Calculated properties

1. Pt₂B [P4/mmm]: DFT-HSE06 formation energy -0.19 eV/atom
2. VGaO₃ [Cmcm]: r2SCAN+U total magnetic moment per atom 0.00 Bohr magnetons per atom
3. AlSiTe3 [P-31m]: r2SCAN+rVV10 and r2SCAN Fröhlich α (electrons) 0.375, binding energy of the electron polaron 12 meV, conduction-band polaron mass 0.41 m₀, averaged LO-phonon energy E_LO 31 meV
4. Ca₂NBr (calcium nitride bromide) [R3̄m], (101̄1) face, outermost layer a half-occupied layer of Br, subsurface Ca, from the bulk band edges: DFT-r2SCAN surface ionisation energy 4.66 eV
5. InPd₉Cr₂ [P4/mmm]: DFT-r2SCAN Fermi-level density of states 1.04 per eV per atom
6. AlCd₂AgTe₄ [I4̄2m], positive charge carriers (holes): r2SCAN + SOC Seebeck coefficient S at T = 900 K and doping concentration 1e+18 cm⁻³ 649 uV/K, Seebeck coefficient S at T = 900 K and doping concentration 1e+19 cm⁻³ 452 uV/K, Seebeck coefficient S at T = 900 K and doping concentration 1e+20 cm⁻³ 261 uV/K, Seebeck coefficient S at T = 900 K and doping concentration 1e+21 cm⁻³ 103 uV/K
7. Pb₃Sr [Pm3̄m]: DFT-r2SCAN B_0 40 GPa
8. InPtTb [P6̄2m]: DFT-r2SCAN ħω_p 3.8 eV, rms Fermi velocity 0.37 ×10⁶ m/s, logarithmic average phonon frequency ω_log 10 meV, α²F(ω)/ω-weighted RMS phonon energy 12 meV, electron-phonon coupling constant λ times mean square phonon energy 100 meV², λ-weighted median phonon energy 11 meV
9. InScSi₂O₇ [Imma], (001) biaxial strain, ε_∥ = -3%, ε_⊥ = 0: DFT-HSE06 theoretical E_g^dir 5.570 eV
10. NpGaBr₄ [Imma]: r2SCAN+rVV10 Np–Br nearest-neighbor distance 2.84 Å, Ga–Br nearest-neighbor distance 3.06 Å
11. Ni₅Ir(010) surface [Cm], 7.6 Å thin film: DFT-HSE06 (remark: doubtful) work function φ 4.24 eV
12. CdAg₂Tl₂F₆ [C2/m]: DFT-r2SCAN E_above_hull 61 meV atom⁻¹, atomisation energy per atom 3.23 eV/atom, ρ_calc 7.13 g/cm³, formation energy E_f calculated with spin–orbit coupling (SOC) -1.719 eV/atom
13. BiRhBa₃ [Pm3̄m]: r2SCAN+rVV10 electric field gradient V_zz at Ba 6.55 ×10²¹ V/m², η of the EFG at Ba 0.00, magnitude of the Ba quadrupole coupling constant 37.4 MHz, Ba NQR frequency ν_NQR (highest line) 18.7 MHz, electric field gradient V_zz at Rh 0.00 ×10²¹ V/m², electric field gradient V_zz at Bi 0.00 ×10²¹ V/m²
14. VF₂ (vanadium(II) fluoride) [I4/m]: r2SCAN+U formation energy -2.93 eV/atom
15. V₂Ta₄Sr₅Ba₂O₂₁ [R32]: DFT-r2SCAN G 78 GPa, Young's modulus 198 GPa
16. Al₂Ge₂O₇ [C2/c]: DFT-r2SCAN pressure derivative of the highest mode frequency 4.0 cm-1/GPa, −d ln ω_max/d ln V 0.47, incompressibility 116 GPa
17. Sc6Co2Ge [Immm]: DFT-r2SCAN 4p-projected electron count per Ge site in the occupied bands 3.5, band center ε_4p − E_F of occupied Ge states -2.64 eV
18. SnIn₂MgAs₄ [I4̄2m]: r2SCAN+rVV10 lattice thermal conductivity along the a axis at 300 K from the Boltzmann transport equation with r2SCAN 12.66 W/m-K, lattice contribution to the thermal conductivity along b at 300 K (Boltzmann transport, r2SCAN meta-GGA) 12.66 W/m-K, κ_L along c at 300 K (r2SCAN-BTE) 12.52 W/m-K, phonon mean free path at 50% cumulative lattice thermal conductivity at 300 K (BTE, r2SCAN) 275.3 nm, isotopically pure average lattice thermal conductivity at 300 K (r2SCAN, BTE) 12.71 W/m-K, r2SCAN+rVV10 four-phonon scattering fraction for heat-carrying modes at 300 K 14 %
19. Fe₉W₂Sc [R3̄m]: DFT-r2SCAN 3d-projected electron count per Sc site in the occupied bands 1.9, band center ε_3d − E_F of occupied Sc states -2.10 eV, 5d-projected electron count per W site in the occupied bands 5.1, band center ε_5d − E_F of occupied W states -2.61 eV, 3d-projected electron count per Fe site in the occupied bands 6.8, band center ε_3d − E_F of occupied Fe states -2.55 eV
20. InRb₅Br₆ [C2/m]: r2SCAN + SOC magnitude of the valence-band spin splitting 0.00 meV, valence-band spin-splitting strength α_v 0.00 eV Å, magnitude of the conduction-band spin splitting 0.00 meV, linear spin-splitting coefficient of the conduction band 0.00 eV Å
21. RbMnO₄ (rubidium permanganate) [Pnma], conduction electrons: HSE06 + SOC (remark: The electrons are so heavy that they may hop rather than move in bands, which the calculation assumes) (PF/τ)_max (300 K) 11 ×10¹⁰ W/(m K² s), (PF/τ)_max (600 K) 14 ×10¹⁰ W/(m K² s), (PF/τ)_max (900 K) 13 ×10¹⁰ W/(m K² s)
22. Zn₂Ru [I4₁/amd]: DFT-r2SCAN Ru magnetic moment 0.92 Bohr magnetons
23. Rb2Ca3Br8 [C2/m]: r2SCAN+rVV10 C46 0.6 GPa
24. Os₄Lu₃Si₁₃(100) surface [Pm3̄n]: DFT-r2SCAN surface energy σ 1.57 J/m2